Simulation summary

N5 Ta3 (Cmcm), Mo at the Ta position (Mo_Ta), at (0, 0.13, 0.56), Wyckoff 8f, μi from equilibrium with the crystal's decomposition phases by r2SCAN with HSE06 band edges -> E_form (EF at midgap) 0.71 eV
Al4 Ni1 Pt1 Ru2(110) slab (P4/mmm), 6.4 Å thick by r2SCAN meta-GGA -> surface energy 2.02 J/m2
Cs4 O4 Pb1 (P2₁/c) by r2SCAN+SOC -> magnitude of the valence-band spin splitting 0.00 meV, valence-band spin-splitting coefficient α 0.00 eV Å, spin-splitting energy ΔE (CB) 0.00 meV, spin-splitting coefficient α for conduction electrons 0.00 eV Å
Sr2NiV11O22 (Pm) by r2SCAN+U shifted to the HSE06 gap -> calculated absorption onset relative to the band gap 0.06 eV, direct absorption onset at α = 10 μm⁻¹ 1.72 eV, direct contribution to the absorption coefficient at 589 nm 16 per μm, photovoltaic efficiency limit of a 0.5 μm film from direct optical transitions 30.2 %
As1 Ni1 Sb1 (P2/m) by r2SCAN meta-GGA -> number of 4s electrons per arsenic atom in filled states 1.8, centroid of the occupied As 4s PDOS (EF = 0) -11.06 eV, number of 4p electrons per arsenic atom in filled states 3.5, centroid of the occupied As 4p PDOS (EF = 0) -3.56 eV
B4 Fe2 Ti1 (Immm) by r2SCAN+SOC -> spin magnetisation 0.89 T
Bi1 Ga1 Mn1 O5 (Pbam) by r2SCAN+U -> energy separation to the next valence band of the same spin 0.15 eV
Mo3MnB4 (Pmm2) by r2SCAN meta-GGA -> avg. Im ε_inter for λ from 800 to 2500 nm 46
MnPt3Ga2 (C2/m) by r2SCAN meta-GGA -> number of 4p electrons per gallium atom in filled states 2.3, centroid of the occupied Ga 4p PDOS (EF = 0) -4.98 eV
Cu1 La5 O7 S5 Ti2 (Pnma) by r2SCAN meta-GGA -> heat of formation -3.00 eV atom⁻¹
As1 C3 Zr4 (P6₃/mmc) by r2SCAN meta-GGA -> heat of formation -1.08 eV atom⁻¹
Cr1 Cs3 S4 (Cm) by HSE06 hybrid DFT -> calculated bandgap energy 1.19 eV
Ca3 In1 (P6₃/mmc) by r2SCAN meta-GGA -> C11 46.0 GPa, C12 25.2 GPa, C13 9.7 GPa, C33 67.6 GPa, C44 20.4 GPa
Fe1 K1 Se3 U1 (Cmcm) by r2SCAN+rVV10 -> centroid of the occupied U 5f PDOS (EF = 0) -0.98 eV, number of 4p electrons per selenium atom in filled states 4.6, centroid of the occupied Se 4p PDOS (EF = 0) -3.44 eV
Ca1 Sb2 Sr1 Zn1 (Cmc2₁), electrons by r2SCAN+SOC (remark: The undoped crystal's own electrons and holes change the coefficient by 10 μV/K or more up to 10¹⁹ per cm³ at 600 K and up to 10¹⁹ at 900 K, and the second set's often at heavier doping and lower temperature too. Those values hang on the gap, and on giving electrons and holes the same relaxation time. r2SCAN usually makes a gap too narrow. HSE06 gives these bands a gap of 0.42 eV) -> Seebeck coefficient at 900 K and a carrier concentration of 1e+18 cm⁻³ -59 μV K⁻¹, Seebeck coefficient at 900 K and a carrier concentration of 1e+19 cm⁻³ -191 μV K⁻¹, Seebeck coefficient at 900 K and a carrier concentration of 1e+20 cm⁻³ -152 μV K⁻¹
As1 Au2 Sc1 Se4 (I4̄) by HSE12s -> calculated minimum direct energy gap 1.410 eV
As1 Au1 Ge1 (C2), Ge monovacancy (V_Ge) by r2SCAN with HSE06 band edges (remark: further charges may be stable) -> (0/1-) defect level above the top of the valence band 0.40 eV, (0/1-) defect level below the bottom of the conduction band 0.05 eV
rhombohedral YOF(0001)/orthorhombic SrGa₂Te₄(110) interface, fit 2 by r2SCAN+rVV10 with HSE06 band edges -> valence band offset ΔEv (positive if lower in SrGa₂Te₄) -2.74 eV, conduction band offset ΔEc (positive if lower in SrGa₂Te₄) 3.07 eV
γ-TiAl (P4/mmm) by revPBE -> rigidity modulus μ of the isotropic aggregate 68.4 GPa, isotropic modulus of elasticity E 170 GPa, isotropic Poisson's ratio 0.242, elastic modulus C11 195 GPa, elastic modulus C12 56.1 GPa, elastic modulus C13 80.4 GPa; vs measured: TiAl (γ, P4/mmm): shear modulus = 75.7 GPa (298 K), Young's modulus = 175 GPa, Poisson's ratio = 0.238
CaCuP (P63/mmc) by r2SCAN meta-GGA -> electric field gradient Vzz at Ca -0.62 ×10²¹ V/m², asymmetry parameter of the electric field gradient at Ca 0.00, absolute value of eQV_zz/h at the calcium nucleus 0.615 MHz, highest-frequency Ca NQR line 0.132 MHz, electric field gradient Vzz at Cu 11.8 ×10²¹ V/m², asymmetry parameter of the electric field gradient at Cu 0.00
α-Li₅GaO₄ by r2SCAN meta-GGA -> hull distance 0.0 meV per atom, cohesive energy of the solid 4.31 eV atom⁻¹, ρ_calc 2.97 g/cm³
In1 Ru4 Sc5 (P4/mmm), 99Ru Mössbauer spectrum by r2SCAN meta-GGA -> average Mössbauer isomer shift (IS) referenced to ruthenium metal -0.11 mm/s
C1 Sn1 V3 (Cmcm) by r2SCAN meta-GGA -> compression modulus 137 GPa
Ga6 Sc5 Ti1 (C2/m) by r2SCAN meta-GGA -> nearest-neighbour Ti–Ga distance 2.85 Å, nearest-neighbour Sc–Ga distance 2.88 Å
SrCd3(CO3)4 (R32) by r2SCAN meta-GGA -> electron density-of-states effective mass 0.75 mₑ, conduction band effective density of states Nc at 300 K 1.6e+19 cm^-3, energy of the next conduction band above the lowest one 1.85 eV, hole mass 3.1 mₑ, hole DOS effective mass 3.1 mₑ, effective valence band density of states (300 K) 1.4e+20 cm^-3
Cl1 I4 Rb5 (Immm) by r2SCAN+rVV10 -> calculated Eg (direct) 4.38 eV, calculated SOC-corrected band gap 4.09 eV
TlSe-type TlInTe₂ by r2SCAN+rVV10 -> nearest-neighbour In–Te distance 2.83 Å, nearest-neighbour Tl–Tl distance 3.61 Å
Gd3CmZr4O14 (R-3m) by r2SCAN meta-GGA -> electron effective mass 0.76 mₑ
Ir1 Ru1 (Pmma) by PET-OMAD-S (machine-learned potential) -> compression modulus 347 GPa
Se1 Te2 Zn3(133̄) slab (Cc), terminated by Zn over Zn₄Te₄Se₂, from the bulk band edges by r2SCAN+rVV10 -> surface ionization potential (IP) 5.51 eV
Hf1 Ru1 Sb1 (F4̄3m) by PBEsol+SOC -> bulk resistivity at room temperature 49.0 μΩ·cm
1L-MoS₂ covered by amorphous Tm₀.₈Ta₀.₂O₁.₇ by r2SCAN with hybrid band edges (remark: a learned potential made the glass; this method failed its lab check; 4f levels left out) -> conduction band offset ΔEc (positive if lower in MoS₂) 3.018 eV, valence band offset ΔEv (positive if lower in Tm₀.₈Ta₀.₂O₁.₇) 0.741 eV